Calculated properties

DFT (r2SCAN) run on CaLaAu3 (space group Cmcm, no. 63) finished: mean Bader charge (Ca) = 1.39 e, mean Bader charge (La) = 1.68 e, mean Bader charge (Au) = -1.02 e
PBEsol+DMFT at 600 K with U = 2 eV and J = 0.76 eV run on MgMnTi2O6 (space group R3, no. 146), u: 2.0, j: 0.76, double counting: following, bands: pbesol, kelvin: 600 finished: magnetic ions' share of the states at the poorer edge of the gap by DMFT, taken as 0 if there is no gap or a wide band sets it = 9 %
hybrid DFT (HSE06) run on stannite-type Cu2FeSnSe4(110) surface, FeSnSe2 termination above Se, from the bulk band edges finished: surface electron affinity = 4.74 eV
r2SCAN+DMFT at 600 K with a fixed double counting, paramagnetic run on Ti3TaGe2C2 (space group P3m1, no. 156) finished: paramagnet's gap by DMFT = 0.0 eV, mass enhancement by DMFT = 1.09, largest instantaneous local moment along one axis by DMFT = 1.55 μB, paramagnet's largest lasting local moment along one axis by DMFT = 0.09 μB
r2SCAN+U run on Y2CoF8 (space group C2/m, no. 12) finished: gap slope with pressure = -15.3 meV/GPa, calculated gap slope with log volume = 1.31 eV, calculated least direct gap slope with log volume = 1.19 eV, log moment slope with log volume = -0.01, hydrostatic bulk modulus = 85.7 GPa
DFT (r2SCAN) run on Gd3BiO3 (space group C2/m, no. 12) finished: elastic constant (C46) = 2.0 GPa
mBJ run on RbAsS3 (space group Immm, no. 71), keeping the CsAsS3 lattice finished: hole mass (harmonic mean over directions) = 2.040 m_e
r2SCAN+rVV10 run on FrEuBr3 (space group Cmcm) finished: mean electron effective mass = 0.68 electron masses
r2SCAN+rVV10 run on K2Cu2TiTe4 (space group C222, no. 21) finished: quadrupole coupling size (Ti) = 2.71 MHz, highest NQR line (Ti) = 0.580 MHz, field gradient Vzz (Te) = 13.5 ×10²¹ V/m², field gradient's asymmetry (Te) = 0.66
r2SCAN+rVV10 run on SnTaO4 (space group C2/c) finished: formation energy = -2.58 eV per atom
DFT (r2SCAN) run on BaScF5 (space group C2/c, no. 15) finished: gap slope with pressure = 41.5 meV/GPa, calculated gap slope with log volume = -3.57 eV, calculated least direct gap slope with log volume = -2.26 eV, hydrostatic bulk modulus = 85.9 GPa
HSE06 + spin-orbit coupling run on junction between Si0.65625Ge0.3125Sn0.03125 and Si0.9375Sn0.0625, (001) orientation, at the in-plane lattice constant of Ge finished: electron barrier from the first layer into the second = -0.196 eV, hole barrier from the first layer into the second = 0.105 eV, calculated first layer's gap = 0.636 eV, calculated second layer's gap = 0.545 eV
DFT (PBEsol) run on hexagonal MnCoGe (space group P63/mmc), +2.4% biaxial strain in the (10-10) plane, other dimensions held finished: net magnetic moment = 1.00 μB per atom [lab value: unstrained MnCoGe (Ni2In type, P63/mmc): saturation moment per atom 0.92 μB]
DFT (r2SCAN) run on La5As2O10Cl (space group C2/m, no. 12) finished: field gradient Vzz (As) = -25.7 ×10²¹ V/m², field gradient's asymmetry (As) = 0.16, quadrupole coupling size (As) = 193 MHz, highest NQR line (As) = 96.9 MHz, field gradient Vzz (Cl) = -3.45 ×10²¹ V/m², field gradient's asymmetry (Cl) = 0.98
r2SCAN+rVV10 run on Co3PdSe8 (space group C2/m, no. 12) finished: resistivity times mean free path along worst axis = 25.4 ×10⁻¹⁶ Ω m²
DFT (r2SCAN) run on Nb2GaC (space group R-3m, no. 166), keeping the V2GaC lattice finished: mean distance to the nearest neighbour = 2.214 Å, mean distance from the Nb site to its 3 nearest neighbours = 2.077 Å